| Compound | Space group | Theory | Result |
|---|---|---|---|
| MoDyO₄F | P2₁/c | DFT-r2SCAN | field gradient Vzz (Mo) 5.66 ×10²¹ V/m²; field gradient's asymmetry (Mo) 0.76; quadrupole coupling size (Mo) 3.01 MHz; highest NQR line (Mo) 0.829 MHz; field gradient Vzz (F) -2.69 ×10²¹ V/m²; field gradient's asymmetry (F) 0.74 |
| Zn₂Ir₄TiGe | P4/mmm | DFT-r2SCAN | field gradient Vzz (Ti) 0.04 ×10²¹ V/m²; field gradient Vzz (Ge) -0.63 ×10²¹ V/m²; field gradient's asymmetry (Ge) 0.00 |
| TbTlP₂Se₆ | P2₁ | r2SCAN+rVV10 | field gradient Vzz (Tl) 4.89 ×10²¹ V/m²; field gradient's asymmetry (Tl) 0.20 |
| C11H17CoNO7S2 | C2/c | r2SCAN+rVV10 | field gradient Vzz (N) -7.49 ×10²¹ V/m²; field gradient's asymmetry (N) 0.28; quadrupole coupling size (N) 3.70 MHz; highest NQR line (N) 3.03 MHz; field gradient Vzz (Co) -15.3 ×10²¹ V/m²; field gradient's asymmetry (Co) 0.41 |
| Sn₂CoLa₃ | Pnma | DFT-r2SCAN | field gradient Vzz (Co) 6.86 ×10²¹ V/m²; field gradient's asymmetry (Co) 0.01; quadrupole coupling size (Co) 69.7 MHz; highest NQR line (Co) 14.9 MHz |
| ordered AuIn₀.₅Ga₁.₅ | P1̄ | DFT-r2SCAN | field gradient Vzz (In) -12.2 ×10²¹ V/m²; field gradient's asymmetry (In) 0.37; quadrupole coupling size (In) 227 MHz; highest NQR line (In) 37.5 MHz |
| Sr3PdAg2 | Pnma | DFT-r2SCAN | field gradient Vzz (Pd) 6.33 ×10²¹ V/m²; field gradient's asymmetry (Pd) 0.40; quadrupole coupling size (Pd) 101 MHz; highest NQR line (Pd) 29.4 MHz |
| Mo₂MnO₈ | P1̄ | r2SCAN+U+rVV10 | field gradient Vzz (Mn) 2.68 ×10²¹ V/m²; field gradient's asymmetry (Mn) 0.99; quadrupole coupling size (Mn) 21.4 MHz; highest NQR line (Mn) 5.67 MHz; field gradient Vzz (Mo) 6.49 ×10²¹ V/m²; field gradient's asymmetry (Mo) 0.14 |
| Sn₄CoMg | P4/mmm | DFT-r2SCAN | field gradient Vzz (Mg) -0.97 ×10²¹ V/m²; field gradient's asymmetry (Mg) 0.00; quadrupole coupling size (Mg) 4.66 MHz; highest NQR line (Mg) 1.40 MHz; field gradient Vzz (Co) -0.09 ×10²¹ V/m²; field gradient's asymmetry (Co) 0.00 |
| AgAsS | Pnma | DFT-r2SCAN | field gradient Vzz (Ag) 3.64 ×10²¹ V/m²; field gradient's asymmetry (Ag) 0.88; field gradient Vzz (As) -14.9 ×10²¹ V/m²; field gradient's asymmetry (As) 0.46; quadrupole coupling size (As) 112 MHz; highest NQR line (As) 57.8 MHz |
| AlZn₂Sc₂ | Immm | DFT-r2SCAN | field gradient Vzz (Sc) -0.45 ×10²¹ V/m²; field gradient's asymmetry (Sc) 0.50; quadrupole coupling size (Sc) 2.41 MHz; highest NQR line (Sc) 0.503 MHz; field gradient Vzz (Zn) 1.85 ×10²¹ V/m²; field gradient's asymmetry (Zn) 0.22 |
| UPbBr₆ | C2/c | r2SCAN+rVV10 | field gradient Vzz (Pb) 4.84 ×10²¹ V/m²; field gradient's asymmetry (Pb) 0.09 |
| SrMg2GeSi | I4mm | DFT-r2SCAN | field gradient Vzz (Si) 3.86 ×10²¹ V/m²; field gradient's asymmetry (Si) 0.00 |
| AgCu₃Sc₄ | P4/mmm | DFT-r2SCAN | field gradient Vzz (Ag) -2.18 ×10²¹ V/m²; field gradient's asymmetry (Ag) 0.00 |
| LaSr₂Te₃ | P3̄m1 | r2SCAN+rVV10 | field gradient Vzz (Sr) -0.28 ×10²¹ V/m²; field gradient's asymmetry (Sr) 0.00; quadrupole coupling size (Sr) 2.09 MHz; highest NQR line (Sr) 0.348 MHz; field gradient Vzz (La) -0.22 ×10²¹ V/m²; field gradient's asymmetry (La) 0.00 |
| LiTlTcCl6 | P-31c | r2SCAN+rVV10 | field gradient Vzz (Li) 0.009 ×10²¹ V/m²; field gradient's asymmetry (Li) 0.05; quadrupole coupling size (Li) 0.0089 MHz; highest NQR line (Li) 0.0045 MHz; field gradient Vzz (Tl) -6.77 ×10²¹ V/m²; field gradient's asymmetry (Tl) 0.02 |
| KRaTaS4 | P21/m | r2SCAN+rVV10 | field gradient Vzz (K) 0.75 ×10²¹ V/m²; field gradient's asymmetry (K) 0.37; quadrupole coupling size (K) 1.09 MHz; highest NQR line (K) 0.560 MHz; field gradient Vzz (Ra) -13.7 ×10²¹ V/m²; field gradient's asymmetry (Ra) 0.53 |
| Ni₄Mg₃As₄ | Immm | DFT-r2SCAN | field gradient Vzz (Ni) 3.59 ×10²¹ V/m²; field gradient's asymmetry (Ni) 0.59; quadrupole coupling size (Ni) 14.1 MHz; highest NQR line (Ni) 7.44 MHz |
| CrNiAs | Pnma | DFT-r2SCAN | field gradient Vzz (Cr) -1.45 ×10²¹ V/m²; field gradient's asymmetry (Cr) 0.15; quadrupole coupling size (Cr) 5.25 MHz; highest NQR line (Cr) 2.63 MHz; field gradient Vzz (Ni) 0.76 ×10²¹ V/m²; field gradient's asymmetry (Ni) 0.58 |
| ScZrAl2 | Cmmm | DFT-r2SCAN | field gradient Vzz (Sc) -1.40 ×10²¹ V/m²; field gradient's asymmetry (Sc) 0.14; quadrupole coupling size (Sc) 7.47 MHz; highest NQR line (Sc) 1.60 MHz; field gradient Vzz (Zr) -3.90 ×10²¹ V/m²; field gradient's asymmetry (Zr) 0.12 |
| FeMn₂Ti₃ | P4/mmm | DFT-r2SCAN | field gradient Vzz (Mn) 0.33 ×10²¹ V/m²; field gradient's asymmetry (Mn) 0.00; quadrupole coupling size (Mn) 2.63 MHz; highest NQR line (Mn) 0.788 MHz; field gradient Vzz (Fe) -0.93 ×10²¹ V/m²; field gradient's asymmetry (Fe) 0.00 |
| HfMgSc₂ | R3̄m | DFT-r2SCAN | field gradient Vzz (Hf) 15.4 ×10²¹ V/m²; field gradient's asymmetry (Hf) 0.00 |
| AlLaSrS₄ | P2₁/m | DFT-r2SCAN | field gradient Vzz (Sr) -3.44 ×10²¹ V/m²; field gradient's asymmetry (Sr) 0.50; quadrupole coupling size (Sr) 25.3 MHz; highest NQR line (Sr) 4.14 MHz; field gradient Vzz (La) 10.4 ×10²¹ V/m²; field gradient's asymmetry (La) 0.97 |
| Nb₂Ti₃ | I4/mmm | DFT-r2SCAN | field gradient Vzz (Nb) 2.78 ×10²¹ V/m²; field gradient's asymmetry (Nb) 0.56; quadrupole coupling size (Nb) 21.5 MHz; highest NQR line (Nb) 3.49 MHz |